Calculated properties

We ran r2SCAN+U on a substitutionally disordered alloy of VxGe1−xO2 (x = 0.125) in P4_2/mnm and found that its mean abs. μ_spin in V spheres is 0.82 Bohr magnetons.